Simulation summary

compound; symmetry; theory; result
tetragonal InGaN₂; P4/mmm; DFT (r2SCAN); unit-cell volume (4 atoms) 44.75 Å³
rhombohedral Sc₃Ti₅N₈; R3̄m; DFT (r2SCAN); cell volume V (hexagonal axes, Z = 3) 483.8 Å³
ScAl3O6; R3; vdW-DF; "unit cell volume (hexagonal axes) 291.8 Å³; number of formula units Z 3; volume per atom 9.725 Å³"
orthorhombic NaAgIn₂Se₄; Ama2; DFT-PBEsol; "unit cell volume 916.7 Å³; number of formula units Z 4"
trigonal Nb₃VGa₂C₂; P3m1; SevenNet-0 (machine-learned potential); volume of the unit cell (Z = 1) 113.4 Å³
orthorhombic CaV₂O₅; Cmcm; DFT (r2SCAN); cell volume V (32 atoms) 459.8 Å³
tetragonal Ga₃₂As₈P₂₃N; P4̄2m; r²SCANh; "volume of the conventional unit cell 1305 Å³; number of formula units Z 1"
monoclinic Cd₂OS; Cm; SevenNet-l3i5 (machine-learned potential); "volume of the unit cell (Z = 4) 336.9 Å³; volume per atom 21.05 Å³"
orthorhombic AgHg₂GaSe₂S₂; Fmm2; BLYP; volume of the conventional unit cell (32 atoms) 905.2 Å³
monoclinic CaBiF₅; C2/c; DFT (r2SCAN); "volume of the conventional unit cell 520.8 Å³; number of atoms in the cell 28; volume per atom 18.60 Å³"
monoclinic LaY₂ScP₄; P2/m; DFT (r2SCAN); volume of the unit cell (8 atoms) 185.7 Å³
hexagonal GaAl₂P₃; P6₃mc; DFT (r2SCAN); "volume of the conventional unit cell 245.7 Å³; number of atoms in the cell 12"
cubic Na₂TlSb; Fm3̄m; r²SCAN+rVV10; "conventional cell volume (Z = 4) 419.7 Å³; volume per atom 26.23 Å³"
rhombohedral La₂Ni₃Rh; R3̄m; DFT (r2SCAN); "unit cell volume (hexagonal axes) 302.6 Å³; number of formula units Z 3; volume per atom 16.81 Å³"
monoclinic SnMoS₄; P2₁/m; PBE+D3(BJ); "conventional cell volume 238.2 Å³; number of formula units Z 2"
tetragonal Ti₄RhPd; P4/mmm; WC; unit cell volume (6 atoms) 91.59 Å³